r2SCAN with HSE06 band edges run on Bi3InMo2O12 [C2/c], Sn on Bi's site, site 4e at 0 0.16 0.25, in the growth that favours it most finished: midgap formation energy = 1.63 eV